Computed values

We ran DFT (r2SCAN) on SrNiAl3 (Pnma) and found that its volume is 19.0 Å3/atom.